DFT results

trigonal RbCaUI<sub>6</sub> [P-31c, no. 163] | r2SCAN+U | E<sub>f</sub>: -1.58 eV per atom
orthorhombic Cs<sub>2</sub>Ag<sub>2</sub>ZrS<sub>4</sub> [C222, no. 21] | r2SCAN+rVV10 shifted to the HSE06 gap | refractive index extrapolated to infinite wavelength: 2.19 | ion-clamped dielectric constant: 4.80 | RI at 589 nm: 2.30 | birefringence Δn at long wavelengths: 0.070 | optical anisotropy Δn (589 nm): 0.083 | Abbe coefficient: 14
tetragonal KBa<sub>2</sub>CoO<sub>4</sub> [I4/mmm, no. 139] | HSE06 | maximum absolute local magnetic moment on Co (atomic-sphere integration): 1.72 Bohr magnetons
monoclinic Li<sub>2</sub>Sn<sub>3</sub>Br<sub>8</sub> [C2/m, no. 12] | r2SCAN+rVV10 | computed direct gap E<sub>g</sub>^dir: 2.67 eV | computed band gap with SOC: 2.61 eV
18H-SiC [P3m1, no. 156] | HSE06 | ion-clamped dielectric constant: 6.46 | refractive index n: 2.54 | refractive index anisotropy (Δn): 0.044 | sub-bandgap reflectance: 0.190 | electronic contribution to the polarizability: 3.18 Å³ per formula unit [experimental value: SiC (moissanite): refractive index 2.65 (single crystal, synthetic gemstone); SiC (α (4H or 6H)): size of the birefringence 0.043 (single crystal, at 589 nm); SiC (α): electronic permittivity 6.7 (from n squared)]
monoclinic SnWF<sub>6</sub> [C2/c, no. 15] | r2SCAN+U shifted to the HSE06 gap | computed absorption onset relative to the band gap: 1.63 eV | direct absorption onset at α = 10 μm⁻¹: 3.96 eV | direct absorption coefficient at 589 nm: 0.21 per μm | η<sub>max</sub> of an ideal 0.5 μm thick solar cell (direct transitions only): 4.0 %
amorphous Si30Ge12Te58 | r2SCAN+rVV10 (remark: a learned potential made the glass) | phonon heat capacity C<sub>v</sub>(500 K) in the harmonic approximation: 0.266 J/g·K | phonon heat capacity C<sub>v</sub>(600 K) in the harmonic approximation: 0.268 J/g·K
tetragonal CsK<sub>2</sub>CrO<sub>4</sub> [I-42m, no. 121] | r2SCAN+U | electric field gradient (EFG) V<sub>zz</sub> at oxygen nuclei: 3.92 ×10²¹ V/m² | (V<sub>xx</sub> − V<sub>yy</sub>)/V<sub>zz</sub> at the O site: 0.78 | magnitude of the O quadrupole coupling constant: 2.42 MHz | highest nuclear quadrupole resonance frequency of oxygen: 0.665 MHz
Au2InGa2 [P63/mmc] | r2SCAN | DOS at E<sub>F</sub>: 0.32 per eV per atom
orthorhombic Ag<sub>4</sub>O<sub>2</sub>N<sub>2</sub>S [Pna2<sub>1</sub>, no. 33] | r2SCAN | E<sub>f</sub>: -0.03 eV per atom
Pd5Si2 [C2/c] | r2SCAN | superconducting gap parameter Δ: 0.018 meV | London penetration depth λ<sub>L</sub>: 60 nm | coherence length in the superconducting state: 4300 nm | Sommerfeld constant γ including the electron-phonon factor (1 + λ): 7.1 mJ/(K² mol of formula units) | electronic density of states N(E<sub>F</sub>) for both spin directions: 0.31 per eV per atom | free-carrier plasma frequency: 3.9 eV
cubic Ca<sub>2</sub>SiGeO<sub>6</sub> [Fm-3m, no. 225] | PBEsol | hole effective mass (harmonic mean over directions): 0.881 m₀ | shear modulus (VRH average): 141.8 GPa | Hill Young's modulus E<sub>H</sub>: 347.5 GPa | elastic constant C<sub>11</sub>: 359.8 GPa | elastic constant C<sub>12</sub>: 136.6 GPa
beta-AgCuPO<sub>4</sub> | r2SCAN+U | electric field gradient (EFG) V<sub>zz</sub> at phosphorus nuclei: -2.09 ×10²¹ V/m² | (V<sub>xx</sub> − V<sub>yy</sub>)/V<sub>zz</sub> at the P site: 0.33
monoclinic AgCuTiTe<sub>3</sub> [C2/m, no. 12], hole carriers | r2SCAN + SOC (remark: The undoped crystal's own electrons and holes change the coefficient by 10 μV/K or more up to 10¹⁹ per cm³ at 300 K, up to 10²⁰ at 600 K and up to 10²⁰ at 900 K, and the second set's often at heavier doping and lower temperature too. Those values hang on the gap, and on giving electrons and holes the same relaxation time. r2SCAN usually makes a gap too narrow. HSE06 gives these bands a gap of 0.46 eV) | (S²σ/τ)_max at T = 300 K: 9.4 ×10¹⁰ W/(m K² s) | (S²σ/τ)_max at T = 600 K: 16 ×10¹⁰ W/(m K² s) | (S²σ/τ)_max at T = 900 K: 26 ×10¹⁰ W/(m K² s)
hexagonal Cr<sub>2</sub>WN<sub>3</sub> [P6<sub>3</sub>/mmc, no. 194] | r2SCAN | K<sub>0</sub>: 270 GPa
tetragonal FeCo<sub>2</sub>Pt<sub>2</sub>Pd<sub>3</sub> [I4mm, no. 107], (1+1) SL | MACE-MPA-0 (machine-learned potential) | atomic volume: 14.1 Å3/atom